r²SCAN+rVV10 gives Bi2Sc6SnTe3 [C2/m, monoclinic] a 6s-projected electron count per Bi site in the occupied bands of 1.7, a DOS-weighted average of E − EF over occupied Bi 6s states of -11.54 eV, a 6p-projected electron count per Bi site in the occupied bands of 4.0, a DOS-weighted average of E − EF over occupied Bi 6p states of -2.97 eV, a 5s-projected electron count per Te site in the occupied bands of 1.7 and a DOS-weighted average of E − EF over occupied Te 5s states of -12.68 eV. r2SCAN meta-GGA gives PtSi [I4/mcm, tetragonal] a bulk modulus of 137 GPa. r2SCAN meta-GGA gives CaP3Rh4 [P4/mmm, tetragonal] an interband part of Im ε(ω) at a photon energy of 0.5 eV of 26, an interband part of Im ε(ω) at a photon energy of 0.75 eV of 28, an interband part of Im ε(ω) at a photon energy of 1 eV of 31, an interband part of Im ε(ω) at a photon energy of 1.25 eV of 34, an interband part of Im ε(ω) at a photon energy of 1.5 eV of 28 and an interband part of Im ε(ω) at a photon energy of 2 eV of 20. r2SCAN meta-GGA gives Ba3MgO9Ru2 [P63/mmc, hexagonal] a net magnetization of 0.00 μB per atom. r²SCAN with HSE06 band edges gives a Zr-on-Lu substitution (ZrLu) in M-type LuO4Ta [C2/c, monoclinic] an emission FWHM at 300 K for hole capture in charge state 0 of 0.65 eV. r2SCAN meta-GGA gives AgIn5Ti6 [Cmmm, orthorhombic] a Ti 3d contribution to N(EF) in states per eV per Ti atom of 0.44, an Ag 4d contribution to N(EF) in states per eV per Ag atom of 0.042, an In 5s contribution to N(EF) in states per eV per In atom of 0.005 and an In 5p contribution to N(EF) in states per eV per In atom of 0.079. r²SCAN+rVV10 predicts that amorphous 86.4ZnO–13.6Ga2O3 (mol%) (remark: a learned potential made the glass; this method failed its lab check; its conductivities tend to be low) has a kAF (T = 100 K) of 0.474 W/m·K, a kAF (T = 150 K) of 0.599 W/m·K, a kAF (T = 200 K) of 0.680 W/m·K, a kAF (T = 250 K) of 0.735 W/m·K, a kAF (T = 400 K) of 0.818 W/m·K and a kAF (T = 500 K) of 0.842 W/m·K. r²SCAN+rVV10 gives a Ba3OSn(011) slab [Imma, orthorhombic] (outermost layer Ba2Sn, subsurface O) an E_vac − EF of 2.94 eV. GGA-PBEsol gives Mo2Cr2C3 [C2/m] (+1.5% uniaxial strain along [010], other dimensions held) a density of states N(E) averaged over approximately EF ± 0.2 eV of 0.674 states/eV per atom, a total energy per atom referenced to zero strain of 3.053 meV atom⁻¹ and a uniaxial normal stress (compression negative) of 6.322 GPa. BEEF-vdW predicts that TeAsBr [P3m1] has a bulk modulus of 13 GPa. Boltzmann equation in r²SCAN gives Cd4ZnO5 [R3m] a r2SCAN BTE coherent share of κ_lat at 300 K of 3.75 %, a κL anisotropy (max/min) at 300 K from the r²SCAN phonon BTE of 1.63, a lattice thermal conductivity along the least conductive direction at 300 K (BTE, r2SCAN) of 4.43 W/m·K, a mean ratio of phonon line width to phonon frequency at 300 K (DFT-BTE, r2SCAN) of 2.43 % and a directionally averaged lattice contribution to the thermal conductivity at 300 K (DFT, r2SCAN) of 6.29 W/m·K. r²SCAN+rVV10 predicts that C4H4Br4O4Pb3 [Pbcn, orthorhombic] has a ⟨q_Bader⟩(Pb) of 1.35 e, a ⟨q_Bader⟩(H) of 0.05 e, a ⟨q_Bader⟩(C) of 0.83 e, a ⟨q_Bader⟩(O) of -1.27 e and a ⟨q_Bader⟩(Br) of -0.63 e.